DFT results

r²SCAN+D4 predicts that (PBrCl$_{2}$)(PCl$_{3}$)$_{2}$(PBr$_{5}$) (P1) has a total spin moment per formula unit of 0.00 μB. r²SCAN+U gives LaMnO$_{4}$ (P2$_{1}$/c) a total spin moment per formula unit of 2.00 μB. DFT (r2SCAN) predicts that Fe13Si2 (P-1) has a total spin moment per formula unit of 32.49 μB. DFT-PBEsol gives V$_{2}$GeO$_{4}$F$_{2}$ (Pnma) (remark: other calculations of this phase find no net moment) a total spin moment per formula unit of 4.00 μB. DFT (r2SCAN) predicts that V7Sn (I4/mmm) (remark: the magnetic order is undecided) has a total spin moment per formula unit of 0.70 μB. r²SCAN+rVV10 gives Al2ZrS5 (I-4m2) a total spin moment per formula unit of 0.00 μB. r²SCAN+U predicts that BaNiFeF$_{7}$ (Cc) has a total spin moment per formula unit of 0.00 μB. DFT (r2SCAN) gives Tl2HgSiSe4 (I-42m) a total spin moment per formula unit of 0.00 μB. WC predicts that L12 TiCo$_{3}$ (Pm$\bar{3}$m) has a total spin moment per formula unit of 2.27 μB. r²SCAN+rVV10 predicts that Rb11Na6MoBi5Cl (P31m) (remark: the magnetic order is undecided) has a total spin moment per formula unit of 5.00 μB. r²SCAN+rVV10 gives Sn(SO$_{4}$)Br$_{2}$ (P$\bar{1}$) a total spin moment per formula unit of 0.00 μB. SCAN predicts that full-Heusler MnFe$_{2}$Si (remark: other calculations of this phase find no net moment) has a total spin moment per formula unit of 3.00 μB. HLE16 predicts that K$_{3}$CrH$_{6}$ (Fm$\bar{3}$m) (remark: another spin order may be lower) has a total spin moment per formula unit of 3.0 μB. WC predicts that UPt$_{4}$B (P6/mmm) (remark: another spin order may be lower) has a total spin moment per formula unit of 2.11 μB. r²SCANh gives BeGeP2 (I-42d) a total spin moment per formula unit of 0.00 μB. LAK gives Mg$_{2}$ZnP$_{2}$ (P3m1) a total spin moment per formula unit of 0.00 μB. r²SCAN+rVV10 gives NbS$_{2}$Cl$_{2}$ (Cmce) a total spin moment per formula unit of 0.00 μB. DFT (r2SCAN) predicts that Rb$_{3}$MgCo$_{2}$F$_{9}$ (P4/mmm) has a total spin moment per formula unit of 0.00 μB. optB86b-vdW predicts that C14 ScFe$_{2}$ has a total spin moment per formula unit of 2.51 μB. r²SCAN+rVV10 gives cesium tantalum telluride (CsTa₇Te₄) (Cmmm) a total spin moment per formula unit of 0.00 μB. r²SCAN+U gives Li$_{4}$MnNb$_{2}$WO$_{12}$ (P1) a total spin moment per formula unit of 0.00 μB. r²SCANh predicts that Li2Ti4O9 (C2/m) has a total spin moment per formula unit of 0.00 μB. DFT (LDA) predicts that lanthanum chromium triantimonide (Pbcm) (remark: other calculations of this phase find no net moment) has a total spin moment per formula unit of 2.16 μB. DFT (r2SCAN) predicts that Ba$_{2}$Ni$_{5}$Ga$_{4}$ (Fmmm) has a total spin moment per formula unit of 0.58 μB. DFT-PBE predicts that Fe$_{4}$Co$_{9}$ (R$\bar{3}$m) has a total spin moment per formula unit of 25.89 μB. DFT-PBE predicts that Ta2Ni3Si (P63/mmc) has a total spin moment per formula unit of 0.00 μB. DFT (r2SCAN) predicts that CeNi$_{5}$Sn (P6$_{3}$/mmc) has a total spin moment per formula unit of 0.00 μB. DFT-PBEsol predicts that Sc$_{4}$Hf$_{2}$C$_{5}$ (C2/m) has a total spin moment per formula unit of 0.00 μB. DFT-PBE gives Ho3W2B10 (P6/mmm) (remark: 4f moments left out) a total spin moment per formula unit of 0.00 μB. DFT (r2SCAN) gives NbCoPt2 (P4/mmm) a total spin moment per formula unit of 0.00 μB. r²SCAN+rVV10 predicts that BaPtSb (P$\bar{6}$m2) has a total spin moment per formula unit of 0.00 μB. DFT (r2SCAN) gives BeB2O4 (Pmn21) a total spin moment per formula unit of 0.00 μB.